Simulation summary

Calculations on NaLiGa2Si4O12 (C2) with r²SCAN yield a cell volume of 412.4 Å³, a number of formula units Z of 2 and a volume per atom of 10.31 Å³.
Calculations on monoclinic ordered Cd$_{0.6}$Zn$_{0.4}$Se (Cm, monoclinic) with GAM yield a volume of the unit cell (20 atoms) of 573.9 Å³ and a volume per atom of 28.69 Å³.
Calculations on orthorhombic BN (Fmm2, orthorhombic) with rev-vdW-DF2 yield a cell volume V of 71.58 Å³, a number of atoms in the cell of 8 and a volume per atom of 8.947 Å³.
Calculations on trigonal Mn$_{2}$OCl$_{2}$ (P$\bar{3}$m1, trigonal) with r²SCAN yield a unit cell volume (5 atoms) of 87.80 Å³ and a volume per atom of 17.56 Å³.
Calculations on Na6MoN4 (P63mc) with r²SCAN yield a conventional cell volume of 320.1 Å³ and a number of atoms in the cell of 22.
Calculations on orthorhombic TaPdSi (Pnma, orthorhombic) with r²SCAN yield a unit-cell volume (Z = 4) of 179.0 Å³ and a volume per atom of 14.92 Å³.
With PBE, we obtain for hexagonal ZrC (P6$_{3}$/mmc, hexagonal) a unit cell volume (4 atoms) of 55.16 Å³.
Calculations on La2(SeO4)3 (C2/c) with r²SCAN yield a unit-cell volume of 1105 Å³ and a number of atoms in the cell of 68.
With r²SCAN+rVV10, we obtain for monoclinic Cs$_{2}$Er$_{2}$NpS$_{6}$ (C2/m, monoclinic) a conventional cell volume of 670.3 Å³ and a number of atoms in the cell of 22.
With LDA, we obtain for trigonal Pb$_{4}$Zn$_{2}$Se$_{5}$Te (P$\bar{3}$m1, trigonal) a cell volume of 294.7 Å³, a number of formula units Z of 1 and a volume per atom of 24.56 Å³.
With PET-MAD-S 1.6 (machine-learned potential), we obtain for orthorhombic ZrTaSiGe (Pmm2, orthorhombic) a cell volume (8 atoms) of 139.8 Å³ and a volume per atom of 17.47 Å³.
Calculations on trigonal Hf$_{2}$SSe$_{2}$Te (P3m1, trigonal) with rev-vdW-DF2 yield a conventional cell volume of 152.5 Å³ and a number of formula units Z of 1.